Simulation summary

r2SCAN+U predicts that GaWMoO₆ (Pc) has a vibrational entropy S_vib at T = 50 K of 7.2 J/(mol K), a vibrational entropy S_vib at T = 100 K of 32.4 J/(mol K), a vibrational entropy S_vib at T = 200 K of 97.2 J/(mol K), a vibrational entropy S_vib at T = 298 K of 155.7 J/(mol K), a vibrational entropy S_vib at T = 600 K of 288.0 J/(mol K) and a vibrational entropy S_vib at T = 1000 K of 396.9 J/(mol K).

r2SCAN+rVV10 gives CuSbTe₂ (Pnma) a vibrational entropy S_vib at T = 50 K of 35.2 J/(mol K), a vibrational entropy S_vib at T = 100 K of 80.8 J/(mol K), a vibrational entropy S_vib at T = 200 K of 141.6 J/(mol K), a vibrational entropy S_vib at T = 298 K of 180.0 J/(mol K), a vibrational entropy S_vib at T = 600 K of 248.8 J/(mol K) and a vibrational entropy S_vib at T = 1000 K of 299.2 J/(mol K).

DFT-r2SCAN predicts that palladosilicide (Pd₂Si) has a vibrational entropy S_vib at T = 50 K of 12.3 J/(mol K), a vibrational entropy S_vib at T = 100 K of 35.1 J/(mol K), a vibrational entropy S_vib at T = 200 K of 73.2 J/(mol K), a vibrational entropy S_vib at T = 298 K of 99.6 J/(mol K), a vibrational entropy S_vib at T = 600 K of 149.7 J/(mol K) and a vibrational entropy S_vib at T = 1000 K of 187.5 J/(mol K).

r2SCAN+rVV10 predicts that C2H3O3PPb (R-3) has a vibrational entropy S_vib at T = 50 K of 26 J/(mol K), a vibrational entropy S_vib at T = 100 K of 65 J/(mol K), a vibrational entropy S_vib at T = 200 K of 127 J/(mol K), a vibrational entropy S_vib at T = 298 K of 175 J/(mol K), a vibrational entropy S_vib at T = 600 K of 287 J/(mol K) and a vibrational entropy S_vib at T = 1000 K of 388 J/(mol K).

r2SCAN+rVV10 predicts that 3R-WSe₂ has a vibrational entropy S_vib at T = 50 K of 8.1 J/(mol K), a vibrational entropy S_vib at T = 100 K of 27.6 J/(mol K), a vibrational entropy S_vib at T = 200 K of 64.8 J/(mol K), a vibrational entropy S_vib at T = 298 K of 91.5 J/(mol K), a vibrational entropy S_vib at T = 600 K of 141.6 J/(mol K) and a vibrational entropy S_vib at T = 1000 K of 179.4 J/(mol K). Measurements on WSe2 (P63/mmc) find a standard entropy of 89.9 J/(mol K) (powder, 298.15 K, heat capacity extrapolated from 60 K to 0 K, uncertain, heat capacity integration).

DFT-r2SCAN gives Na5GeP3 (P21/c) a vibrational entropy S_vib at T = 50 K of 27.0 J/(mol K), a vibrational entropy S_vib at T = 100 K of 93.6 J/(mol K), a vibrational entropy S_vib at T = 200 K of 209.7 J/(mol K), a vibrational entropy S_vib at T = 298 K of 290.7 J/(mol K), a vibrational entropy S_vib at T = 600 K of 441.9 J/(mol K) and a vibrational entropy S_vib at T = 1000 K of 555.3 J/(mol K).

r2SCAN+U+rVV10 predicts that MoSeCl3 (C2/c) has a vibrational entropy S_vib at T = 50 K of 21.5 J/(mol K), a vibrational entropy S_vib at T = 100 K of 58.0 J/(mol K), a vibrational entropy S_vib at T = 200 K of 120.5 J/(mol K), a vibrational entropy S_vib at T = 298 K of 164.5 J/(mol K), a vibrational entropy S_vib at T = 600 K of 248.0 J/(mol K) and a vibrational entropy S_vib at T = 1000 K of 311.0 J/(mol K).

DFT-r2SCAN gives MnAu2 (I4/mmm) a vibrational entropy S_vib at T = 50 K of 23.1 J/(mol K), a vibrational entropy S_vib at T = 100 K of 56.4 J/(mol K), a vibrational entropy S_vib at T = 200 K of 101.4 J/(mol K), a vibrational entropy S_vib at T = 298 K of 130.2 J/(mol K), a vibrational entropy S_vib at T = 600 K of 181.5 J/(mol K) and a vibrational entropy S_vib at T = 1000 K of 219.6 J/(mol K).

DFT-r2SCAN predicts that MgIn (P4/mmm) has a vibrational entropy S_vib at T = 50 K of 12.6 J/(mol K), a vibrational entropy S_vib at T = 100 K of 33.4 J/(mol K), a vibrational entropy S_vib at T = 200 K of 62.8 J/(mol K), a vibrational entropy S_vib at T = 298 K of 81.6 J/(mol K), a vibrational entropy S_vib at T = 600 K of 115.8 J/(mol K) and a vibrational entropy S_vib at T = 1000 K of 141.2 J/(mol K).

r2SCAN+U predicts that MnO(SO₄) (Pnma) has a vibrational entropy S_vib at T = 50 K of 5.6 J/(mol K), a vibrational entropy S_vib at T = 100 K of 22.4 J/(mol K), a vibrational entropy S_vib at T = 200 K of 64.4 J/(mol K), a vibrational entropy S_vib at T = 298 K of 103.6 J/(mol K), a vibrational entropy S_vib at T = 600 K of 196.0 J/(mol K) and a vibrational entropy S_vib at T = 1000 K of 277.2 J/(mol K).

DFT-r2SCAN predicts that NaSi₃BO₈ (P-1) has a vibrational entropy S_vib at T = 50 K of 10 J/(mol K), a vibrational entropy S_vib at T = 100 K of 42 J/(mol K), a vibrational entropy S_vib at T = 200 K of 113 J/(mol K), a vibrational entropy S_vib at T = 298 K of 181 J/(mol K), a vibrational entropy S_vib at T = 600 K of 344 J/(mol K) and a vibrational entropy S_vib at T = 1000 K of 491 J/(mol K).

r2SCAN+U gives BaFeSn₂F₈ (P-1) a vibrational entropy S_vib at T = 50 K of 47 J/(mol K), a vibrational entropy S_vib at T = 100 K of 134 J/(mol K), a vibrational entropy S_vib at T = 200 K of 281 J/(mol K), a vibrational entropy S_vib at T = 298 K of 384 J/(mol K), a vibrational entropy S_vib at T = 600 K of 583 J/(mol K) and a vibrational entropy S_vib at T = 1000 K of 733 J/(mol K).

r2SCAN+rVV10 predicts that ordered Cd₀.₇₅Zn₀.₂₅Se (P-43m) has a vibrational entropy S_vib at T = 50 K of 15.2 J/(mol K), a vibrational entropy S_vib at T = 100 K of 35.0 J/(mol K), a vibrational entropy S_vib at T = 200 K of 64.0 J/(mol K), a vibrational entropy S_vib at T = 298 K of 82.6 J/(mol K), a vibrational entropy S_vib at T = 600 K of 116.8 J/(mol K) and a vibrational entropy S_vib at T = 1000 K of 142.2 J/(mol K).

r2SCAN+U gives BaCo₂(PO₄)₂ (R-3) a vibrational entropy S_vib at T = 50 K of 18 J/(mol K), a vibrational entropy S_vib at T = 100 K of 62 J/(mol K), a vibrational entropy S_vib at T = 200 K of 156 J/(mol K), a vibrational entropy S_vib at T = 298 K of 237 J/(mol K), a vibrational entropy S_vib at T = 600 K of 416 J/(mol K) and a vibrational entropy S_vib at T = 1000 K of 568 J/(mol K).

DFT-r2SCAN predicts that CuZnP₂O₇ (P-1) has a vibrational entropy S_vib at T = 50 K of 12 J/(mol K), a vibrational entropy S_vib at T = 100 K of 46 J/(mol K), a vibrational entropy S_vib at T = 200 K of 120 J/(mol K), a vibrational entropy S_vib at T = 298 K of 184 J/(mol K), a vibrational entropy S_vib at T = 600 K of 331 J/(mol K) and a vibrational entropy S_vib at T = 1000 K of 459 J/(mol K).

DFT-r2SCAN predicts that Sr₂MgIrO₆ (I4/m) has a vibrational entropy S_vib at T = 50 K of 17 J/(mol K), a vibrational entropy S_vib at T = 100 K of 60 J/(mol K), a vibrational entropy S_vib at T = 200 K of 148 J/(mol K), a vibrational entropy S_vib at T = 298 K of 220 J/(mol K), a vibrational entropy S_vib at T = 600 K of 372 J/(mol K) and a vibrational entropy S_vib at T = 1000 K of 494 J/(mol K).